{"compound": "CdZnO2", "space_group": "No. 115", "method": "SevenNet-0 (machine-learned potential)", "cell volume [Å³]": 58.34, "number of formula units Z": 1}
{"compound": "InBAsSb", "space_group": "No. 160", "method": "PET-MAD-S 1.6 (machine-learned potential)", "conventional cell volume (hexagonal axes) [Å³]": 267.0, "number of formula units Z": 3}
{"compound": "HfRuVSi2", "space_group": "I-4m2", "method": "PBEsol", "unit cell volume (10 atoms) [Å³]": 149.8}
{"compound": "KNa3CaFe3(PO4)4", "space_group": "Pm", "method": "r2SCAN", "unit cell volume [Å³]": 327.6, "number of atoms in the cell": 28}
{"compound": "silicon", "method": "LDA", "cell volume V [Å³]": 157.6, "number of atoms in the cell": 8, "volume per atom [Å³]": 19.70}
{"compound": "LiSrAl3N4", "space_group": "P-1", "method": "r2SCAN", "unit cell volume (36 atoms) [Å³]": 413.3}
{"compound": "In4Sb3P", "space_group": "P-43m", "method": "PBEsol", "unit cell volume [Å³]": 257.2, "number of formula units Z": 1}
{"compound": "NaCaLaI6", "space_group": "No. 149", "method": "PBE", "cell volume V [Å³]": 391.6, "number of formula units Z": 1, "volume per atom [Å³]": 43.51}
{"compound": "VTcO4", "space_group": "No. 109", "method": "r2SCAN+U", "unit cell volume [Å³]": 251.8, "number of formula units Z": 4, "volume per atom [Å³]": 10.49}
{"compound": "SnTi2O", "space_group": "No. 65", "method": "r2SCAN", "unit cell volume (8 atoms) [Å³]": 125.8}
{"compound": "Na2MnGe2Se6", "space_group": "No. 140", "method": "r2SCAN+D3", "remark": "D3 may have made this false", "unit cell volume [Å³]": 1133, "number of atoms in the cell": 44, "volume per atom [Å³]": 25.74}
{"compound": "gold(I) bromide", "space_group": "No. 225", "method": "PBE", "unit cell volume (Z = 4) [Å³]": 193.0, "volume per atom [Å³]": 24.12}
{"compound": "B2 TiAu", "space_group": "Pm-3m", "method": "r2SCAN", "volume of the conventional unit cell (2 atoms) [Å³]": 34.60}
{"compound": "NaBaCrH6", "space_group": "No. 216", "method": "r2SCAN", "cell volume V (36 atoms) [Å³]": 475.2, "volume per atom [Å³]": 13.20}
{"compound": "Zr4Ta3TiGe4", "space_group": "No. 121", "method": "HSE06", "cell volume V (Z = 2) [Å³]": 441.8, "volume per atom [Å³]": 18.41}
{"compound": "TeCl3", "space_group": "No. 8", "method": "r2SCAN+rVV10", "unit cell volume (Z = 4) [Å³]": 467.5}
{"compound": "Sr2ZnN2", "space_group": "No. 139", "method": "HSE06", "unit cell volume [Å³]": 190.2, "number of formula units Z": 2}
{"compound": "Al4As3Sb", "space_group": "No. 156", "method": "PET-OMAD-S (machine-learned potential)", "volume of the unit cell (8 atoms) [Å³]": 194.8}
{"compound": "Li2PbSn2", "space_group": "No. 123", "method": "r2SCAN", "volume of the conventional unit cell [Å³]": 114.5, "number of atoms in the cell": 5}
{"compound": "LaLu3O6", "space_group": "No. 31", "method": "MACE-MPA-0+D3(BJ) (machine-learned potential)", "cell volume [Å³]": 255.1, "number of atoms in the cell": 20}
{"compound": "PtNiSi2", "space_group": "No. 31", "method": "SevenNet-l3i5 (machine-learned potential)", "conventional cell volume (Z = 2) [Å³]": 110.3}
{"compound": "C4H5BrClN3", "space_group": "No. 2", "method": "PET-OMAD-S+D3(BJ) (machine-learned potential)", "unit cell volume [Å³]": 313.0, "number of atoms in the cell": 28}
{"compound": "Nb4Au", "space_group": "No. 69", "method": "MACE-MPA-0 (machine-learned potential)", "volume of the conventional unit cell (20 atoms) [Å³]": 361.9}
{"compound": "NbNi4Rh", "space_group": "No. 8", "method": "r2SCAN", "unit cell volume (12 atoms) [Å³]": 146.4, "volume per atom [Å³]": 12.20}